{"compound": "Sr2TiO6Te", "space_group": "R3", "method": "r2SCAN with independent particles and HSE06's gap, at long wavelengths", "long-wavelength birefringence in the independent-particle approximation": 0.149, "long-wavelength refractive index (IPA)": 2.11}
{"compound": "BSF", "space_group": "Cm", "method": "rev-vdW-DF2", "V/N [Å³/atom]": 18}
{"compound": "Be15Cu8Ti6", "space_group": "Fm-3m", "method": "DFT-r2SCAN", "color coordinate difference a* − b*": 0.00}
{"compound": "AlZnAu2", "space_group": "Fm-3m", "method": "DFT-r2SCAN", "calculated density [g/cc]": 12.77, "formation energy ΔE_cp relative to the most competing phases [meV per atom]": 63, "crystal binding energy relative to isolated atoms [eV per atom]": 3.23, "Fermi-level density of states [per eV per atom]": 0.22}